Computed values

At the HSE06 level, Se₃Y₂ (Fddd) shows a conventional cell volume (80 atoms) of 2324 Å³ and a volume per atom of 29.06 Å³.